Simulation summary

We ran PBE+D3(BJ) on CdTe and found that its conventional cell volume (8 atoms) is 281.2 Å³.

We ran r²SCAN+rVV10 on Tl2K6Sb3 (C2/c) and found that its cell volume V (88 atoms) is 3209 Å³ and its volume per atom is 36.47 Å³.

When CaHOF (Pmn2_1) is calculated with SevenNet-0 (machine-learned potential), the unit cell volume (Z = 2) is 100.5 Å³.

When AlCuNb (P6_3/mmc) is calculated with DFT-r2SCAN, the cell volume V (6 atoms) is 89.98 Å³ and the volume per atom is 15.00 Å³.

We ran PET-MAD-S 1.6 (machine-learned potential) on Au8WHf (Cmmm) and found that its unit cell volume (20 atoms) is 354.4 Å³.

We ran PBE+D3(BJ) on chalcopyrite CdGeAs2 (I-42d) and found that its cell volume is 408.0 Å³ and its number of atoms in the cell is 16.

We ran DFT-r2SCAN on Ag2YSi2 (I4/mmm) and found that its volume of the unit cell (10 atoms) is 183.8 Å³.

We ran DFT-r2SCAN on KCaBO3 (C2/m) and found that its cell volume V is 350.4 Å³ and its number of atoms in the cell is 24.

We ran DFT-r2SCAN on NiGeAs (F-43m) and found that its unit cell volume (12 atoms) is 191.6 Å³.

We ran Stillinger-Weber (force field) on Cd3ZnSe2Te2 (Cm) and found that its cell volume is 468.5 Å³, its number of atoms in the cell is 16 and its volume per atom is 29.28 Å³.

We ran DFT-r2SCAN on BaMnS3 (Pnma) and found that its unit cell volume is 451.0 Å³ and its number of formula units Z is 4.

When Au7Ag4Pd (P-1) is calculated with DFT-r2SCAN, the volume of the unit cell is 206.0 Å³ and the number of atoms in the cell is 12.

When HfZr4In (Cmmm) is calculated with HSE12s+SOC, the cell volume (12 atoms) is 273.2 Å³.

We ran DFT-PBE on TiNiAl2 (I4/mmm) and found that its cell volume V (8 atoms) is 113.6 Å³.

When NiPd5Co10 (Pm) is calculated with PET-OMat-S (machine-learned potential), the cell volume is 198.3 Å³ and the number of atoms in the cell is 16.

When IrMnCa2O6 (P2_1/c) is calculated with r²SCAN+U, the unit cell volume (Z = 2) is 226.4 Å³.

When SnInLaCa3Ge4 (Pm) is calculated with BEEF-vdW, the conventional cell volume (Z = 1) is 258.3 Å³.

When Tl2ReBr2Cl4 (I4/mmm) is calculated with r²SCAN+rVV10, the volume of the conventional unit cell (18 atoms) is 487.1 Å³ and the volume per atom is 27.06 Å³.

When InLa2O2 (I4/mmm) is calculated with DFT-r2SCAN, the conventional cell volume is 237.8 Å³ and the number of atoms in the cell is 10.

When MgBaGeS4 (I-4) is calculated with DFT-r2SCAN, the unit-cell volume is 372.0 Å³ and the number of atoms in the cell is 14.

When FeNi6O7 (Amm2) is calculated with r²SCAN+U, the unit cell volume is 521.9 Å³ and the number of formula units Z is 4.

We ran HSEsol on LaPdSn (Pnma) and found that its cell volume (12 atoms) is 284.6 Å³ and its volume per atom is 23.71 Å³.

We ran DFT-HSE06 on FeYSi2 (C2/m) and found that its volume of the conventional unit cell is 127.8 Å³ and its number of formula units Z is 2.

We ran DFT-r2SCAN on FeOsO4 (P2/c) and found that its volume of the conventional unit cell (Z = 2) is 142.4 Å³.

When Zn8S7Se (P3m1) is calculated with MACE-MPA-0 (machine-learned potential), the unit cell volume is 330.6 Å³, the number of formula units Z is 1 and the volume per atom is 20.66 Å³.

We ran PBEsol+D3(BJ) on Al4PAs2Sb (Pmm2) and found that its unit cell volume (8 atoms) is 184.4 Å³.

We ran DFT-PBEsol on Ga2TiCd (P4/mmm) and found that its volume of the conventional unit cell (4 atoms) is 65.40 Å³ and its volume per atom is 16.35 Å³.

We ran DFT-r2SCAN on PdOsRe3Ti5 (P4mm) and found that its volume of the unit cell is 150.4 Å³ and its number of atoms in the cell is 10.

We ran DFT-r2SCAN on PuScLi2O6 (R3) and found that its volume of the unit cell (hexagonal axes, Z = 3) is 336.9 Å³.

We ran DFT-r2SCAN on Tc2Pb5O12 (Cmcm) and found that its unit-cell volume is 1550 Å³ and its number of atoms in the cell is 76.

We ran DFT-r2SCAN on TaZrC (C2/m) and found that its unit cell volume is 185.2 Å³ and its number of formula units Z is 4.

When Al31CoO48 (R3) is calculated with DFT-r2SCAN, the volume of the unit cell (hexagonal axes, 240 atoms) is 2040 Å³.